Computed values

At the PBEsol level, ThGeC<sub>6</sub> [No. 186] shows a unit-cell volume (16 atoms) of 381.3 Å³ and a volume per atom of 23.83 Å³.
According to PET-OMat-S (machine-learned potential), sodium rhodium telluride (NaRhTe<sub>2</sub>) [No. 164] has a unit-cell volume (Z = 1) of 102.8 Å³ and a volume per atom of 25.71 Å³.
According to PBE, gallium nitride has a unit-cell volume of 47.06 Å³, a number of atoms in the cell of 4 and a volume per atom of 11.77 Å³.
According to PBEsol, M-yttrium tantalate [No. 15] has a unit-cell volume (Z = 4) of 290.2 Å³.
According to HSE06, silicon diselenide [No. 14] has a unit-cell volume (36 atoms) of 976.4 Å³.
According to PET-OMAD-S (machine-learned potential), HfNb2N [P4/nmm] has a unit-cell volume of 117.6 Å³, a number of atoms in the cell of 8 and a volume per atom of 14.70 Å³.
According to PBE, beta-platinum dioxide [No. 58] has a unit-cell volume of 66.30 Å³, a number of atoms in the cell of 6 and a volume per atom of 11.05 Å³.
According to PBEsol, vanadium ruthenium germanide (VRuGe) [No. 216] has a unit-cell volume of 189.4 Å³ and a number of formula units Z of 4.